DFT results

Ag6F8Sr (R-3, rhombohedral), valence-band holes / HSE06+SOC (remark: The holes are so heavy that they may hop rather than move in bands, which the calculation assumes) / max. power factor/τ (T = 300 K): 2.6 ×10¹⁰ W/(m K² s) / max. power factor/τ (T = 600 K): 4.1 ×10¹⁰ W/(m K² s) / max. power factor/τ (T = 900 K): 5.3 ×10¹⁰ W/(m K² s)
As2P6Sr5 (C2/m, monoclinic), negative charge carriers (e⁻) / HSE06+SOC / max. power factor/τ (T = 300 K): 18 ×10¹⁰ W/(m K² s) / max. power factor/τ (T = 600 K): 36 ×10¹⁰ W/(m K² s) / max. power factor/τ (T = 900 K): 46 ×10¹⁰ W/(m K² s)
AlGaSrTe4 (P4/nbm, tetragonal), negative charge carriers (e⁻) / HSE06+SOC / max. power factor/τ (T = 300 K): 2.1 ×10¹⁰ W/(m K² s) / max. power factor/τ (T = 600 K): 9.8 ×10¹⁰ W/(m K² s) / max. power factor/τ (T = 900 K): 22 ×10¹⁰ W/(m K² s)
H5Rb3Zn (I4/mcm, tetragonal), valence-band holes / HSE06+SOC / max. power factor/τ (T = 300 K): 4.0 ×10¹⁰ W/(m K² s) / max. power factor/τ (T = 600 K): 10 ×10¹⁰ W/(m K² s) / max. power factor/τ (T = 900 K): 15 ×10¹⁰ W/(m K² s)
Ag2HgO4Si (Fmm2, orthorhombic), valence-band holes / r2SCAN+SOC (remark: The undoped crystal's own electrons and holes change the coefficient by 10 μV/K or more up to 10²⁰ per cm³ at 300 K, up to 10²¹ at 600 K and up to 10²¹ at 900 K, and the second set's often at heavier doping and lower temperature too. Those values, of which some even have their sign reversed, hang on the gap, and on giving electrons and holes the same relaxation time. r2SCAN usually makes a gap too narrow. HSE06 gives these bands a gap of 1.09 eV) / max. power factor/τ (T = 300 K): 14 ×10¹⁰ W/(m K² s) / max. power factor/τ (T = 600 K): 22 ×10¹⁰ W/(m K² s) / max. power factor/τ (T = 900 K): 14 ×10¹⁰ W/(m K² s)
C6H8AgN3O2 (P21, monoclinic), valence-band holes / HSE06+SOC (remark: The holes are so heavy that they may hop rather than move in bands, which the calculation assumes) / max. power factor/τ (T = 300 K): 7.4 ×10¹⁰ W/(m K² s) / max. power factor/τ (T = 600 K): 8.3 ×10¹⁰ W/(m K² s) / max. power factor/τ (T = 900 K): 8.0 ×10¹⁰ W/(m K² s)
Tl3TaSe4 (I-43m), electrons / HSE06+SOC / max. power factor/τ (T = 300 K): 14 ×10¹⁰ W/(m K² s) / max. power factor/τ (T = 600 K): 33 ×10¹⁰ W/(m K² s) / max. power factor/τ (T = 900 K): 48 ×10¹⁰ W/(m K² s)
ordered Cd0.5Zn0.5Te (I-42d, tetragonal), valence-band holes / r2SCAN+SOC / max. power factor/τ (T = 300 K): 5.7 ×10¹⁰ W/(m K² s) / max. power factor/τ (T = 600 K): 16 ×10¹⁰ W/(m K² s) / max. power factor/τ (T = 900 K): 30 ×10¹⁰ W/(m K² s)
AlF5Tl2 (Cmcm, orthorhombic), negative charge carriers (e⁻) / r2SCAN+SOC / max. power factor/τ (T = 300 K): 6.1 ×10¹⁰ W/(m K² s) / max. power factor/τ (T = 600 K): 20 ×10¹⁰ W/(m K² s) / max. power factor/τ (T = 900 K): 34 ×10¹⁰ W/(m K² s)
Cd3BeO4 (Pmn21), holes / HSE06+SOC / max. power factor/τ (T = 300 K): 13 ×10¹⁰ W/(m K² s) / max. power factor/τ (T = 600 K): 30 ×10¹⁰ W/(m K² s) / max. power factor/τ (T = 900 K): 38 ×10¹⁰ W/(m K² s)
In2Se4Te (I4/m, tetragonal), negative charge carriers (e⁻) / r2SCAN+SOC / maximum S²σ/τ at 300 K for abs(S) ≥ 100 μV/K: 7.8 ×10¹⁰ W/(m K² s) / maximum S²σ/τ at 600 K for abs(S) ≥ 100 μV/K: 22 ×10¹⁰ W/(m K² s)
F3HgK (Pm-3m, cubic), valence-band holes / r2SCAN+SOC (remark: The undoped crystal's own electrons and holes change the coefficient by 10 μV/K or more up to 10¹⁸ per cm³ at 900 K, and the second set's often at heavier doping and lower temperature too. Those values hang on the gap, and on giving electrons and holes the same relaxation time. r2SCAN usually makes a gap too narrow. HSE06 gives these bands a gap of 2.16 eV) / max. power factor/τ (T = 300 K): 34 ×10¹⁰ W/(m K² s) / max. power factor/τ (T = 600 K): 64 ×10¹⁰ W/(m K² s) / max. power factor/τ (T = 900 K): 90 ×10¹⁰ W/(m K² s)
orthorhombic Ag2SO4 (Fddd), holes / HSE06+SOC / max. power factor/τ (T = 300 K): 19 ×10¹⁰ W/(m K² s) / max. power factor/τ (T = 600 K): 34 ×10¹⁰ W/(m K² s) / max. power factor/τ (T = 900 K): 39 ×10¹⁰ W/(m K² s)
O6P2Pd (C2/c, monoclinic), negative charge carriers (e⁻) / HSE06+SOC / max. power factor/τ (T = 300 K): 7.9 ×10¹⁰ W/(m K² s) / max. power factor/τ (T = 600 K): 10 ×10¹⁰ W/(m K² s) / max. power factor/τ (T = 900 K): 8.8 ×10¹⁰ W/(m K² s)
CuP3Si2 (Cc, monoclinic), negative charge carriers (e⁻) / HSE06+SOC / max. power factor/τ (T = 300 K): 14 ×10¹⁰ W/(m K² s) / max. power factor/τ (T = 600 K): 37 ×10¹⁰ W/(m K² s) / max. power factor/τ (T = 900 K): 64 ×10¹⁰ W/(m K² s)
CuH10C10P2O2I (C2, monoclinic), valence-band holes / HSE06+SOC / max. power factor/τ (T = 300 K): 12 ×10¹⁰ W/(m K² s) / max. power factor/τ (T = 600 K): 15 ×10¹⁰ W/(m K² s) / max. power factor/τ (T = 900 K): 17 ×10¹⁰ W/(m K² s)
AlGaO4Zn (Imma, orthorhombic), valence-band holes / HSE06+SOC / max. power factor/τ (T = 300 K): 48 ×10¹⁰ W/(m K² s) / max. power factor/τ (T = 600 K): 65 ×10¹⁰ W/(m K² s) / max. power factor/τ (T = 900 K): 74 ×10¹⁰ W/(m K² s)
O4RhScZn (Imma, orthorhombic), negative charge carriers (e⁻) / r2SCAN+SOC / max. power factor/τ (T = 300 K): 10 ×10¹⁰ W/(m K² s) / max. power factor/τ (T = 600 K): 30 ×10¹⁰ W/(m K² s) / max. power factor/τ (T = 900 K): 50 ×10¹⁰ W/(m K² s)
C12H10Cl2HgN2O4 (P-1, triclinic), negative charge carriers (e⁻) / r2SCAN+SOC (remark: The electrons are so heavy that they may hop rather than move in bands, which the calculation assumes) / max. power factor/τ (T = 300 K): 3.9 ×10¹⁰ W/(m K² s) / max. power factor/τ (T = 600 K): 7.5 ×10¹⁰ W/(m K² s) / max. power factor/τ (T = 900 K): 8.9 ×10¹⁰ W/(m K² s)
alpha-KHF2 (I4/mcm), electrons / r2SCAN+SOC / max. power factor/τ (T = 300 K): 3.2 ×10¹⁰ W/(m K² s) / max. power factor/τ (T = 600 K): 8.9 ×10¹⁰ W/(m K² s) / max. power factor/τ (T = 900 K): 16 ×10¹⁰ W/(m K² s)
cubic CsK2Sb, negative charge carriers (e⁻) / HSE06+SOC / maximum S²σ/τ at 300 K for abs(S) ≥ 100 μV/K: 1.7 ×10¹⁰ W/(m K² s) / maximum S²σ/τ at 600 K for abs(S) ≥ 100 μV/K: 23 ×10¹⁰ W/(m K² s)
Cs2HfF6 (P-3m1), electrons / r2SCAN+SOC / maximum S²σ/τ at 300 K for abs(S) ≥ 100 μV/K: 3.1 ×10¹⁰ W/(m K² s)
B6C (R-3m, rhombohedral), negative charge carriers (e⁻) / r2SCAN+SOC (remark: The undoped crystal's own electrons and holes change the coefficient by 10 μV/K or more up to 10²⁰ per cm³ at 300 K, up to 10²⁰ at 600 K and up to 10²¹ at 900 K, and the second set's often at heavier doping and lower temperature too. Those values, of which some even have their sign reversed, hang on the overlap, and on giving electrons and holes the same relaxation time. r2SCAN can close a real gap) / max. power factor/τ (T = 300 K): 1.4 ×10¹⁰ W/(m K² s) / max. power factor/τ (T = 600 K): 3.9 ×10¹⁰ W/(m K² s) / max. power factor/τ (T = 900 K): 4.5 ×10¹⁰ W/(m K² s)
As4BeMgSi2 (I-4, tetragonal), valence-band holes / HSE06+SOC / max. power factor/τ (T = 300 K): 10 ×10¹⁰ W/(m K² s) / max. power factor/τ (T = 600 K): 37 ×10¹⁰ W/(m K² s) / max. power factor/τ (T = 900 K): 69 ×10¹⁰ W/(m K² s)